Calculated properties

hexagonal N8 Si3 Zr3 [#174] was studied in DFT (PBE), where its unit cell volume (Z = 1) equals 194.0 Å³ and its volume per atom equals 13.86 Å³.
orthorhombic In1 P1 S1 Zn1 [#29] was studied in HSE06 hybrid DFT, where its unit-cell volume (Z = 4) equals 365.4 Å³.
Within DFT (PBE), orthorhombic La2 O1 Sb2 Tl2 [#44] is found to have a unit cell volume (14 atoms) of 408.2 Å³.
tetragonal Ge1 La1 Mo1 N1 [#129] was studied in PET-OMat-S (machine-learned potential), where its volume of the conventional unit cell equals 142.1 Å³ and its number of formula units Z equals 2.
hexagonal LaNiAl intermetallic [#187] was studied in optB88-vdW, where its cell volume V (3 atoms) equals 66.18 Å³.
Within r2SCAN meta-GGA, triclinic Ag2 Cr1 Ge8 Te11 [#1] is found to have a unit cell volume (22 atoms) of 580.6 Å³.
SrMgAg2AlIn [C2/m] was studied in DFT (PBEsol), where its unit cell volume equals 551.7 Å³ and its number of formula units Z equals 4.
orthorhombic barium silver tin sulfide BaAg<sub>2</sub>SnS<sub>4</sub> [#23] was studied in B3LYP, where its volume of the unit cell equals 440.8 Å³ and its number of formula units Z equals 2.
monoclinic Ge4 S1 Se2 Te1 [#6] was studied in r2SCAN+rVV10+SOC, where its volume of the conventional unit cell equals 388.6 Å³, its number of formula units Z equals 2 and its volume per atom equals 24.29 Å³.
B2 RhIn was studied in r2SCAN meta-GGA, where its conventional cell volume (2 atoms) equals 33.06 Å³.
orthorhombic Ga4 N2 P1 Sb1 [#38] was studied in r2SCAN meta-GGA, where its volume of the unit cell equals 275.5 Å³ and its number of formula units Z equals 2.
Within r2SCAN meta-GGA, monoclinic rubidium rhodium oxide RbRh<sub>2</sub>O<sub>4</sub> [#10] is found to have a unit cell volume of 107.3 Å³ and a number of formula units Z of 1.
Within optB86b-vdW, monoclinic Cu2 Ge1 I4 [#12] is found to have a cell volume of 426.0 Å³ and a number of atoms in the cell of 14.
CaNiBN [P4/nmm] was studied in r2SCAN meta-GGA, where its unit cell volume (8 atoms) equals 93.28 Å³ and its volume per atom equals 11.66 Å³.
Within MACE-MPA-0 (machine-learned potential), tetragonal magnesium aluminum telluride MgAl<sub>2</sub>Te<sub>4</sub> [#125] is found to have a cell volume (14 atoms) of 421.5 Å³.
Au7Zn2Ga2 [Imm2] was studied in MACE-MPA-0 (machine-learned potential), where its unit cell volume (22 atoms) equals 385.0 Å³.
Cu3HfTa3O11 [C2/c] was studied in r2SCAN+U, where its unit cell volume equals 857.5 Å³ and its number of formula units Z equals 4.
monoclinic zinc titanium fluoride ZnTiF<sub>6</sub> [#12] was studied in mBEEF, where its volume of the conventional unit cell equals 225.5 Å³ and its number of formula units Z equals 2.
Mo2WVS8 [Pmm2] was studied in r2SCAN+D3(BJ), where its volume of the unit cell (12 atoms) equals 211.6 Å³ and its volume per atom equals 17.63 Å³.
Within DFT (PBEsol), Al2AsSb [Pmn21] is found to have a cell volume V (8 atoms) of 207.4 Å³.
AlIn2B3P3Sb3 [P31m] was studied in HSE06 hybrid DFT, where its conventional cell volume equals 249.5 Å³, its number of formula units Z equals 1 and its volume per atom equals 20.79 Å³.
bulk Janus 3R-MoSSe was studied in GFN1-xTB (tight binding) (remark: doubtful: it relaxed to a cell whose proportions differ from the given one's by over 8%), where its unit cell volume (hexagonal axes) equals 167.7 Å³ and its number of atoms in the cell equals 9.
Within vdW-DF-C09, Pd3Co2NiSi3 [Pm] is found to have a volume of the unit cell of 113.3 Å³ and a number of atoms in the cell of 9.
Within r2SCAN meta-GGA, hexagonal YPt<sub>2</sub>Al<sub>3</sub> intermetallic [#191] is found to have a conventional cell volume of 104.6 Å³ and a number of atoms in the cell of 6.